At the GAM level, RbFeS2 (C2/c) shows a conventional cell volume of 449.3 Å³, a number of formula units Z of 4 and a volume per atom of 28.08 Å³.
According to SevenNet-l3i5 (machine-learned potential), EuSn3 (P4/mmm) has a conventional cell volume (Z = 1) of 109.9 Å³ and a volume per atom of 27.48 Å³.
According to PET-MAD-S 1.6 (machine-learned potential), AlCu (Pm-3m) has a conventional cell volume (Z = 1) of 25.88 Å³ and a volume per atom of 12.94 Å³.
According to PET-OMat-S (machine-learned potential), Zn2Hg2SSe3 (R3m) has a conventional cell volume (hexagonal axes) of 627.6 Å³ and a number of formula units Z of 3.
At the r2SCAN meta-GGA level, Ce2V2C3 (C2/m) shows a conventional cell volume (Z = 2) of 199.8 Å³.
According to r2SCAN meta-GGA, MgAl6O10 (Cm) has a conventional cell volume (Z = 8) of 1266 Å³.
At the GFN1-xTB (tight binding) level, zinc-blende SiGe (F-43m) shows a conventional cell volume of 185.2 Å³ and a number of atoms in the cell of 8.
At the r2SCAN meta-GGA level, PbRhF6 (R-3m) shows a conventional cell volume (hexagonal axes, Z = 3) of 319.3 Å³.